First-principles data

CdCu2SnTe4 (Fmm2)
functional: vdW-DF-cx
computed electronic band gap: 0.00 eV

Ga2GeO5 (Cmcm), Ga_Ge
functional: HSE06
E(+2/+1) - E_VBM: 0.83 eV
E_CBM - E(+2/+1): 3.72 eV
E(+1/−1) - E_VBM: 1.25 eV
E_CBM - E(+1/−1): 3.29 eV

AlVTe2O8 (P21/c)
functional: RPBE
remark: it relaxed far from the starting structure
E_f: -1.67 eV atom⁻¹

AlHf3Nb2Sn3 (P63/mcm)
functional: r2SCAN
B0: 137 GPa

Ge2Bi2Te5 (P1), As substituting for Te (site 10 of 10), 1 in 20
functional: vdW-DF3-opt2
remark: doubtful: it includes the strain energy of another functional's geometry
energy of substitution: 0.69 eV

Ir2ScY2 (C2/m)
functional: r2SCAN
E_f: -0.85 eV atom⁻¹

HO6P2Tl (P-1)
functional: r2SCAN
average Bader charge of Tl: 0.86 e
average Bader charge of H: 0.69 e
average Bader charge of P: 3.86 e
average Bader charge of O: -1.55 e

(100)-oriented Ba2GaNSn surface (P21/m)
functional: r2SCAN
surface energy per unit area: 0.42 J/m^2